Simulation summary

r²SCAN+U run on monoclinic FeCu2F6 (No. 4) finished: formation enthalpy = -2.08 eV per atom